{"formula": "Pd4CuAg", "sg": "No. 123", "xc": "r²SCAN", "cell volume per atom [Å³ per atom]": 14.7}
{"formula": "Ca2MgPt2Sn3", "sg": "No. 8", "xc": "r²SCAN", "400–700 nm absorption cross section per volume of a sphere in water in the small-particle limit [μm²/μm³]": 16, "700–1350 nm absorption cross section per volume of a sphere in water in the small-particle limit [μm²/μm³]": 6.4}
{"formula": "spinel CdAl2O4", "xc": "a thermal average over PBEsol's bands (fitted to HSE06's)", "n-type conductivity effective mass from HSE06 bands [m₀]": 0.354}
{"formula": "Ta2PtAl", "sg": "Immm", "xc": "r²SCAN", "E_form [eV per atom]": -0.55}